First-principles data

| Crystal | Space group | System | Theory | Remark | Result |
|---|---|---|---|---|---|
| Mn₂FeSn₃ | Cmmm | - | DFT-r2SCAN | - | calculated band gap Eg 0.00 eV |
| Sr₃Pd₂Ga₄ | C2/m | - | DFT-r2SCAN | - | ΔHf -0.64 eV/atom |
| Rb4HfO4 | P-1 | - | DFT-r2SCAN | - | electronic band gap at the r2SCAN level without SOC 3.21 eV |
| InSbO₃ | R3̄ | 2D sheet, 3 layers | DFT-r2SCAN | - | VBM depth below vacuum 5.74 eV |
| Ca₆ZrO₈ | Fm3̄m | - | DFT-HSE06 | - | calculated smallest direct gap 5.78 eV; calculated Eg (with SOC) 5.75 eV; mass per unit volume 3.51 g cm⁻³; E_hull (compound itself excluded from the hull) 6 meV atom⁻¹ |
| Zr₂Rh₃Si | R3̄m | - | DFT-r2SCAN | - | bulk modulus 205 GPa |
| ordered Sr₀.₈Ca₀.₂O | I4/m | O vacancy, site 2b at 0 0 0.5, in the growth that favours it most | r²SCAN with HSE06 band edges | further charges may be stable | E_f(q = +2, EF = E_VBM) -5.50 eV; E_f(q = +1, EF = E_VBM) -3.06 eV; E_f(q = 0, EF = E_VBM) 0.95 eV |
| ordered Zr₀.₅Ti₀.₅ | Amm2 | - | DFT-r2SCAN | - | 450 nm reflectance 59 %; 550 nm reflectance 59 %; 633 nm reflectance 59 %; 650 nm reflectance 60 % |